First-principles data

formula, symmetry, system, functional, result
Ca₂Ag₃AsO₆, C2/m, -, r²SCAN+SOC, electrical conductivity per relaxation time σ/τ of the undoped material at 900 K 0.0017 ×10¹⁸ per Ω m s
LaIn₂BiSe₄, P2/m, -, HSE, calculated smallest direct gap 0.919 eV; median ħω of optical transitions 3.255 eV
Li10Ca2Te3Se4, P-3m1, -, r²SCAN+rVV10, ΔE_f -1.48 eV/atom
HfZrO₄, Cmmm, under biaxial strain of +1% in the (100) plane, HSE, calculated smallest direct gap 5.154 eV